Simulation summary

MACE-MPA-0 (machine-learned potential) run on monoclinic ordered Si0.5Ge2.5P4 (Pm) finished: conventional cell volume (14 atoms) = 316.0 Å³
r2SCAN run on hexagonal Mn6ScSi6 (P6/mmm) finished: volume of the unit cell = 168.7 Å³, number of atoms in the cell = 13
r2SCAN+D3(BJ)+SOC run on monoclinic ZrHfN2Se (C2/m) finished: unit-cell volume = 299.6 Å³, number of atoms in the cell = 20
r2SCAN+U run on Ba2UVO6 (Fm-3m) finished: cell volume V = 586.4 Å³, number of formula units Z = 4, volume per atom = 14.66 Å³
r2SCAN run on hexagonal CuIrLa (P-6m2) finished: unit cell volume = 63.26 Å³, number of formula units Z = 1
r2SCAN+rVV10 run on monoclinic C6H14Cl2N8Sn (P21/c) finished: cell volume V = 656.0 Å³, number of formula units Z = 2
r2SCAN run on orthorhombic CoNiSe4 (Pnma) finished: conventional cell volume = 446.6 Å³, number of formula units Z = 4
SevenNet-l3i5 (machine-learned potential) run on CsTlK2I4 (P2/m) finished: cell volume (Z = 1) = 395.2 Å³
PET-OMAD-S (machine-learned potential) run on hexagonal InHf2P (P63/mmc) finished: volume of the conventional unit cell (Z = 2) = 160.9 Å³
PBE+D3 run on hexagonal InS (indium(II) sulfide) (P63/mmc) finished: unit cell volume = 212.8 Å³, number of atoms in the cell = 8, volume per atom = 26.60 Å³
r2SCAN run on triclinic MoNaKO4 (P1) finished: conventional cell volume = 227.8 Å³, number of atoms in the cell = 14, volume per atom = 16.27 Å³
r2SCAN+rVV10 run on triclinic Ga2ZnTe2S2 (P1) finished: volume of the unit cell (Z = 1) = 176.8 Å³